Crystal, Space group, Case, Method, Remark, Result
Cd5Ag, P-6m2, -, HISS, -, cell volume per atom 20.6 A^3/atom
BaCaMgTe₃, #63, -, r2SCAN+rVV10, -, distance to the convex hull 24 meV atom⁻¹; crystal binding energy relative to isolated atoms 3.96 eV per atom; calculated density 4.74 g/cm³; DFT+SOC formation energy -1.660 eV per atom
BaMg2Bi2, P-3m1, Li on Mg's site, r2SCAN+rVV10 with HSE06 band edges, -, (0/−1) acceptor level above the valence band 0.02 eV; (0/−1) acceptor level below the conduction band 1.10 eV
V₂GaC, #160, -, r2SCAN, -, ε′(633 nm) 4.1; absorptive part ε2 of the complex permittivity for 633 nm light 19
Al10Si2O19, Cmc21, -, r2SCAN shifted to the HSE06 gap, -, refractive index in the long-wavelength limit 1.61; ε∞ 2.60; real part of the complex refractive index at 589 nm 1.62; optical anisotropy Δn in the long-wavelength limit 0.006; Δn(589 nm) 0.006; Abbe number Vd 77
Rb₂NaNF₆, #225, cell parameters taken from Cs₂NaNF₆, evGW0+BSE, -, electron–hole binding energy of the lowest direct excitonic state 2.759 eV; photon energy of the first optically allowed exciton resonance 4.056 eV; n(589 nm) with excitonic effects 1.677
Ba₃InRhO₆, #167, -, r2SCAN, -, stiffness coefficient c11 180 GPa; stiffness coefficient c12 80.9 GPa; stiffness coefficient c13 63.3 GPa; stiffness coefficient c33 231 GPa; stiffness coefficient c44 45.0 GPa; stiffness coefficient c14 5.9 GPa
Ra₂NiWO₆, #225, -, r2SCAN+U, -, cell volume per atom 13.8 A^3/atom
wurtzite GaN, P63mc, Fe on Ga's site next to O on N's site, HSE06, shallow levels aren't counted, highest stable charge state q_max 1 e; lowest stable charge state 0 e
AgInHfS₃, #63, -, HSE06, -, computed Eg 1.34 eV
KLiSeCl₆, #149, -, r2SCAN+rVV10 shifted to the HSE06 gap, -, absorption threshold for vertical transitions at α = 1 μm⁻¹ 3.85 eV; computed excess of the optical onset over the energy gap 0.02 eV; absorption threshold for vertical transitions at α = 10 μm⁻¹ 3.86 eV; direct optical absorption coefficient α at λ = 589 nm 0.00 per μm; ideal solar conversion efficiency of a 0.5 micron thick PV cell without phonon-assisted absorption 0.2 %
Ca₄Ti₄O₁₁, #6, -, r2SCAN+U, -, effective electron mass at 6° to the [10−1] direction 0.99 mₑ; electron effective mass along the b axis 1.9 mₑ; effective electron mass at 7° to the [101] direction 2.5 mₑ